Simulation summary

When InAl4N5 [P21] is calculated with DFT-HSE06, the unit cell volume is 224.6 Å³ and the number of formula units Z is 2.
We ran r2SCAN+rVV10 on PbTa2O6 [P4/mmm] and found that its unit cell volume (9 atoms) is 123.9 Å³.
We ran DFT-PBEsol on GeIn2S2Te2 [Imm2] and found that its unit cell volume is 351.3 Å³ and its number of atoms in the cell is 14.
We ran r2SCAN+U on CrOsO4 [Pnc2] and found that its unit cell volume is 123.1 Å³, its number of formula units Z is 2 and its volume per atom is 10.26 Å³.
When V3Sb2 [R-3m] is calculated with DFT (LDA), the unit cell volume (hexagonal axes, Z = 6) is 511.4 Å³.
When CsGd2Ru6Si4As2 [I4/mmm] is calculated with DFT-r2SCAN, the unit cell volume (30 atoms) is 582.9 Å³.
When TiSi5C6 [P3m1] is calculated with DFT-PBEsol, the unit cell volume is 129.0 Å³ and the number of formula units Z is 1.
When NaSrZrSbO6 [F-43m] is calculated with DFT-r2SCAN, the unit cell volume (40 atoms) is 524.8 Å³.
We ran r2SCAN+U on langbeinite-type Cs2Ni2Mo3O12 and found that its unit cell volume is 1251 Å³ and its number of atoms in the cell is 76.
We ran DFT-PBE on Li2PdCd [Fm-3m] and found that its unit cell volume (16 atoms) is 247.9 Å³.
We ran DFT-PBEsol on TiTaAl6 [Cmmm] and found that its unit cell volume (Z = 2) is 249.5 Å³.
When Zn2Al2S2Se3 [P-3m1] is calculated with HSE06+D3(BJ), the unit cell volume is 182.8 Å³ and the number of atoms in the cell is 9.